Calculated properties

Cs2NbSBr5 (space group I4mm) | r²SCAN+rVV10 | atomic volume: 33.2 Å³/atom
Ca2Pd5Zn12 (space group R-3m) | r²SCAN | N_3d(EF) of Ca in states/(eV·Ca atom): 0.49 | N_4d(EF) of Pd in states/(eV·Pd atom): 0.23 | N_3d(EF) of Zn in states/(eV·Zn atom): 0.008
Nb2O2(SO4)3 (space group Pna21), Cl substitutional on O, site 4a at 0.12 0.65 0.23, in the growth that favours it most | r²SCAN with HSE06 band edges (remark: further charges may be stable) | formation energy at the VBM for charge state +1: -2.11 eV | formation energy at the VBM for charge state 0: 1.36 eV
BaCuBi (space group P-6m2), (11-20) surface, 4.6 Å film | r²SCAN | surface energy per unit area: 0.61 J m-2
Ho2Pt (space group Pnma) | r²SCAN | formation energy per atom: -1.07 eV atom⁻¹
Cs4CdGa12Sb6P4 (space group Cm) | r²SCAN | atomic volume: 25.7 Å³/atom
(110) Cu3Au-type CrPt3 surface | r²SCAN | surface energy per unit area: 2.19 J m-2
Cs2Sr(TeO3)2 (space group R-3m) | r²SCAN | abs(CQ) for Sr: 25.8 MHz | Sr NQR frequency ν_NQR (highest line): 4.30 MHz | principal component of the electric field gradient at the tellurium site: -37.5 ×10²¹ V/m² | η of the EFG at Te: 0.00 | principal component of the electric field gradient at the oxygen site: 10.4 ×10²¹ V/m² | η of the EFG at O: 0.16
ZrAgAl (space group Cmcm) | GGA-PBEsol | Debye characteristic temperature from elastic data: 345.1 K
LaB2O4F (space group Pbca), at 300 K | r²SCAN | isochoric heat capacity per unit volume: 2.20 MJ/(m³ K)
Zr4CuAu (space group P4/mmm) | r²SCAN | incompressibility: 120 GPa
Co3RuAl4 (space group Im-3m) | r²SCAN | formation energy per atom: -0.63 eV atom⁻¹